| compound | space group | case | method | remark | result |
|---|---|---|---|---|---|
| FrPtSb | P2_1/c | - | r²SCAN+rVV10 | - | total DOS at the Fermi energy calculated with SOC 0.27 per eV per atom |
| Cs2PdH4 | P4_2/mnm | valence-band holes | r²SCAN+SOC | The holes are so heavy that they may hop rather than move in bands, which the calculation assumes | thermoelectric power (TEP) at 900 K with doping of 1e+18 per cubic centimetre 833 μV K⁻¹; thermoelectric power (TEP) at 900 K with doping of 1e+19 per cubic centimetre 634 μV K⁻¹; thermoelectric power (TEP) at 900 K with doping of 1e+20 per cubic centimetre 435 μV K⁻¹; thermoelectric power (TEP) at 900 K with doping of 1e+21 per cubic centimetre 232 μV K⁻¹ |
| Lu2Si2O7 | C2/m | at 600 K | DFT-r2SCAN | - | lattice thermal conductivity along the a axis 5.2 W/mK; lattice thermal conductivity κl in the b direction 3.4 W/mK; c-axis phonon thermal conductivity kph 4.4 W/mK |
| GeSiS3 | P2_1/c | - | DFT-r2SCAN | - | crystal density 2.65 g/cm3; formation energy with respect to competing phases 32 meV/atom; cohesion energy 4.03 eV/atom |